DFT results

According to r²SCAN shifted to the HSE06 gap, Ag2ZnF6 (space group P21/c) has a refractive index in the long-wavelength limit of 1.83, a high-frequency dielectric constant of 3.34, a n at 589 nm of 2.01, an optical anisotropy Δn in the long-wavelength limit of 0.439, a birefringence (λ = 589 nm) of 0.640 and an Abbe value of 3.8.
According to r²SCAN shifted to the HSE06 gap, Yb$_{2}$ScNbO$_{6}$ (space group Fm-3m) has a refractive index in the long-wavelength limit of 2.46, a high-frequency dielectric constant of 6.06, a n at 589 nm of 3.00, a direct absorption edge (α = 1 μm⁻¹) of 1.93 eV, a theoretical absorption threshold measured from the band-gap energy of 0.00 eV and a direct absorption edge (α = 10 μm⁻¹) of 1.96 eV.
At the r²SCAN+U shifted to the HSE06 gap level, Sr$_{2}$MoO$_{4}$ (space group Pbca) shows a refractive index in the long-wavelength limit of 2.16, a high-frequency dielectric constant of 4.68, a n at 589 nm of 2.27, an optical anisotropy Δn in the long-wavelength limit of 0.016, a birefringence (λ = 589 nm) of 0.086 and a direct absorption edge (α = 1 μm⁻¹) of 1.92 eV.
According to r²SCAN+rVV10 shifted to the HSE06 gap, K$_{2}$SrThSe$_{4}$ (space group P2/m) has a refractive index in the long-wavelength limit of 2.20, a high-frequency dielectric constant of 4.84, a n at 589 nm of 2.33, an optical anisotropy Δn in the long-wavelength limit of 0.119, a birefringence (λ = 589 nm) of 0.153 and an Abbe value of 12.